Within DFT (PBEsol), trigonal PbGe8Si3 (P3m1) (at 1 GPa) is found to have a lowest optical phonon at the zone centre (negative if imaginary) of 28.30 cm⁻¹. Within r²SCAN+D3(BJ)-ATM, GaVO4 (I41/amd) (on the lattice of ScVO4) is found to have a lowest optical phonon at the zone centre (negative if imaginary) of -96.43 cm⁻¹, a mean electronic relative permittivity of 4.996, a long-wavelength refractive index (mean over directions) of 2.235 and a birefringence (extraordinary less ordinary index) of 0.052. tetragonal WK2O4 (I-42m) was studied in HSE12, where its lowest optical phonon at the zone centre (negative if imaginary) equals 75.80 cm⁻¹. Sr3SSe2 (P-3m1) (at 0.5 GPa) was studied in r²SCAN+D3(BJ), where its lowest optical phonon at the zone centre (negative if imaginary) equals 83.96 cm⁻¹, its mean electronic relative permittivity equals 4.613, its long-wavelength refractive index (mean over directions) equals 2.148 and its birefringence (extraordinary less ordinary index) equals -0.003. VRu2Si (Fm-3m) (at 10 GPa) was studied in DFT-LDA (remark: not the ground state), where its lowest optical phonon at the zone centre (negative if imaginary) equals 246.7 cm⁻¹. Within DFT (PBEsol), rhombohedral Zn3CdS3Se (R3m) (on the lattice of MgZn3S3Se) is found to have a lowest optical phonon at the zone centre (negative if imaginary) of 38.97 cm⁻¹. Within DFT (PBEsol), monoclinic SnIrTe4 (C2/m) (+4.5% uniaxial strain along [001]) is found to have a lowest optical phonon at the zone centre (negative if imaginary) of 56.37 cm⁻¹. orthorhombic Al2TaW (Cmmm) was studied in DFT (PBEsol), where its lowest optical phonon at the zone centre (negative if imaginary) equals 45.74 cm⁻¹. Within HSE06 hybrid DFT, tetragonal Mg2NaRbAs2 (P4mm) is found to have a lowest optical phonon at the zone centre (negative if imaginary) of 72.25 cm⁻¹. Within DFT (PBEsol), tetragonal AlFe2Si (P4/mmm) (-3.6% biaxial strain in the (100) plane) is found to have a lowest optical phonon at the zone centre (negative if imaginary) of 232.9 cm⁻¹. Within MACE-MPA-0+D3(BJ) (machine-learned potential), monoclinic C5H3Cl2HgI2As (C2/c) is found to have a lowest optical phonon at the zone centre (negative if imaginary) of 12.67 cm⁻¹. Within PET-MAD-S 1.6+D3(BJ) (machine-learned potential), Cu2In2S3Te (C2) (+3.6% shear strain between [100] and [010]) is found to have a lowest optical phonon at the zone centre (negative if imaginary) of 58.55 cm⁻¹.